DFT results

r2SCAN+SOC run on tetragonal LuBi2O4Cl (No. 123) finished: undoped carriers of each sign (900 K) = 2.8e+15 per cm³
r2SCAN+U and HSE06 run on tetragonal Rb3MnF7 (No. 127) finished: static dielectric constant = 7
r²SCAN run on hexagonal TiV2 (No. 194) finished: net magnetic moment = 0.3 μB/atom
r²SCAN run on tetragonal TiFe6Al (No. 123) finished: reflectance (450 nm) = 56 %, reflectance (550 nm) = 56 %, reflectance (633 nm) = 60 %, reflectance (650 nm) = 61 %
r²SCAN run on tetragonal Ag3Sn (No. 139) finished: reflectance (450 nm) = 67 %, reflectance (550 nm) = 63 %, reflectance (633 nm) = 65 %, reflectance (650 nm) = 66 %
BEEF-vdW run on rhombohedral CuHfAs2 (No. 166) finished: formation energy = -0.2 eV/atom
r2SCAN with HSE06 band edges run on rhombohedral RbPt2S3 (No. 166), Va_{Rb}, growth conditions giving the lowest defect formation energy (remark: further charges may be stable) finished: formation energy with Fermi level at valence band top (charge 0) = 1.18 eV, formation energy with Fermi level at valence band top (charge -1) = 1.39 eV
r2SCAN+rVV10 run on tetragonal BaBiTe2F (No. 129) finished: mean Bader basin volume (Ba) = 25.5 Å³, mean Bader basin volume (Bi) = 28.1 Å³, mean Bader basin volume (Te) = 44.3 Å³, mean Bader basin volume (F) = 15.0 Å³
r²SCAN run on Lu7YO12 (I212121) (remark: signs depend on the cell's orientation) finished: piezoelectric stress coefficient (e14) = 0.03 C/m², piezoelectric stress coefficient (e25) = 0.01 C/m², piezoelectric stress coefficient (e36) = 0.01 C/m²
r²SCAN run on cubic TaZn3 (No. 221) finished: electrons per atom (filled shells, Ta 5d) = 5.1, band centre from the Fermi level (filled shells, Ta 5d) = -1.85 eV, electrons per atom (filled shells, Zn 3d) = 9.9, band centre from the Fermi level (filled shells, Zn 3d) = -7.23 eV
HSE06 run on trigonal copper(I) phosphate (No. 164) finished: computed band gap = 2.0 eV
r2SCAN+U run on monoclinic BaFe(AsO4)2 (No. 12) finished: Curie Weiss temperature = -47 K
r²SCAN run on triclinic AgIn3Se5 (No. 1) (remark: signs depend on the cell's orientation) finished: second-harmonic coefficient (d12) = 47.3 pm/V, second-harmonic coefficient (d14) = -40.4 pm/V, second-harmonic coefficient (d13) = -32.5 pm/V, second-harmonic coefficient (d32) = -10.2 pm/V, second-harmonic coefficient (d31) = -9.85 pm/V, second-harmonic coefficient (d33) = 9.17 pm/V
r2SCAN+U run on trigonal Sr3YFe2O9 (No. 164) finished: permittivity at 633 nm (ε1) = 2.8, permittivity at 633 nm (ε2) = 3.0
PBEsol run on trigonal HfTi3Ge2C6 (No. 156) finished: computed smallest direct gap = 0.910 eV
r²SCAN run on cubic cesium lead fluoride finished: field gradient Vzz (Cs) = 0.00 ×10²¹ V/m², field gradient Vzz (Pb) = 0.00 ×10²¹ V/m², field gradient Vzz (F) = 3.78 ×10²¹ V/m², field gradient's asymmetry (F) = 0.00
r2SCAN+U run on monoclinic vanadium(III) oxide (No. 15) finished: highest mode slope = 4.0 cm-1/GPa, highest mode Gruneisen parameter = 1.33, least Gruneisen parameter of modes from 50 cm-1 = -0.56, bulk modulus = 215 GPa; vs experiment: V2O3 (karelianite, R-3c): bulk modulus = 175 GPa (isothermal, high-pressure XRD)
OFR2 run on Fe3Co4Ge (P4/mmm) finished: largest atomic moment = 2.93 μB, magnetisation = 1.93 T, size of the spin polarisation at Fermi level = 37 %, lead of parallel spins over the best other order = 135 meV per magnetic atom
r2SCAN+rVV10 run on triclinic Mg4ZrN4 (No. 2) finished: density = 3.55 g/cm³, energy above competing phases = 124 meV/atom, cohesive energy = 4.76 eV/atom
r²SCAN run on tetragonal ZrNbNi2Ge4 (No. 99) finished: states at the Fermi level per eV per atom of its element (Zr 4d) = 0.64, states at the Fermi level per eV per atom of its element (Nb 4d) = 0.57, states at the Fermi level per eV per atom of its element (Ni 3d) = 0.41, states at the Fermi level per eV per atom of its element (Ge 4s) = 0.010, states at the Fermi level per eV per atom of its element (Ge 4p) = 0.13
r2SCAN+D3(BJ) run on monoclinic ZrSn2S4Se2 (No. 12), nanosheet, thickness 1 layer finished: cleavage energy = 0.3 J/m2
r²SCAN run on tetragonal SrAgIn5 (No. 123) finished: reflectance (450 nm) = 73 %, reflectance (550 nm) = 76 %, reflectance (633 nm) = 78 %, reflectance (650 nm) = 78 %
r²SCAN run on cubic ordered GaAs0.25P0.75 (No. 215) finished: electron-phonon coupling λ with 0.1 electrons per atom in r2SCAN = 0.63, logarithmic mean energy of the phonons that couple with 0.1 electrons per atom in r2SCAN = 12.0 meV, superconducting temperature by anisotropic theory with 0.1 electrons per atom in r2SCAN = 3.2 K, superconducting temperature with 0.1 electrons per atom in r2SCAN = 3.1 K
r2SCAN+rVV10 with HSE06 band edges run on TlInTe2(110)/monoclinic HfO2(11-1) heterojunction finished: valence offset (film less substrate) = 3.08 eV, conduction offset (film less substrate) = -1.67 eV